{"formula": "Si₄N₂O₅ glass", "case": "substitutional F on the N site (FN)", "xc": "hybrid DFT (HSE06)", "remark": "this method missed its lab check in oxides; a learned potential made the glass; HSE06 spreads holes too much in silica; only 2 of 6 sites gave a value", "1σ site-to-site variation in the vertical trap level above E_V, charge state change +1 to +2 [eV]": 0.64, "1σ site-to-site variation in the vertical trap level above E_V, charge state change +1 to 0 [eV]": 0.38}
{"formula": "Al₂SiO₅ glass", "case": "substitutional Co on the Al site (CoAl)", "xc": "hybrid DFT (HSE06)", "remark": "this method missed its lab check; a learned potential made the glass; HSE06 spreads holes too much in silica; only 2 of 6 sites gave a value", "1σ site-to-site variation in the vertical trap level above E_V, charge state change 0 to +1 [eV]": 0.05}